Calculated properties

We ran hybrid DFT (HSE06) on Sr4Mg4SnGe3 (Pm) and found that its calculated smallest direct gap is 0.384 eV.
We ran rVV10 on triclinic C8H9NOS (No. 2) and found that its calculated smallest direct gap is 3.270 eV.